Calculated properties

Zn₂P₂S₆ (space group C2/m, no. 12), bands: hse06, direction: fastest, kelvin: 700, field: 100, length: 50 / ensemble Monte Carlo (on r2SCAN's valleys corrected by HSE06) / peak drift velocity v_p of electrons at 700 K: 0.44 10⁷ cm/s / field strength at which the electron drift velocity rises to 90% of its maximum (T = 700 K): 98 kV/cm / (v_peak − v_d(2E_peak))/v_peak for electrons at 700 K: 14 % / electron drift velocity v_d (E = 100 kV/cm, T = 700 K): 0.40 10⁷ cm/s / average carrier energy for electrons at 700 K under a 100 kV/cm applied field: 0.201 eV / mean electron velocity over the first 50 nm of travel (E = 100 kV/cm, T = 700 K): 0.402 10⁷ cm/s